DFT results

With optB88-vdW, we obtain for Ba2CuZnAl2 [P-6m2] a volume of the conventional unit cell (6 atoms) of 175.9 Å³.
Calculations on NiRuAl2 [P4/mmm] with DFT (LDA) yield a volume of the conventional unit cell of 48.84 Å³ and a number of formula units Z of 1.
With BEEF-vdW, we obtain for elemental gallium (Ga) [R-3m] a volume of the conventional unit cell (hexagonal axes, 36 atoms) of 847.7 Å³.
With DFT-PBEsol, we obtain for HfPdGe2 [P4/mmm] a volume of the conventional unit cell of 65.26 Å³ and a number of atoms in the cell of 4.
With DFT-r2SCAN, we obtain for TlBa2BiTe4 [C2/m] a volume of the conventional unit cell (16 atoms) of 636.0 Å³.
Calculations on MnPd3Au2Ni6 [Pmm2] with MACE-MPA-0 (machine-learned potential) yield a volume of the conventional unit cell of 163.8 Å³ and a number of formula units Z of 1.
Calculations on Ca2AlNbO6 [I4/m] with DFT-r2SCAN yield a volume of the conventional unit cell (Z = 2) of 222.2 Å³ and a volume per atom of 11.11 Å³.
Calculations on Na2Nb3Cl9 [C2/m] with DFT-r2SCAN yield a volume of the conventional unit cell of 1320 Å³ and a number of atoms in the cell of 56.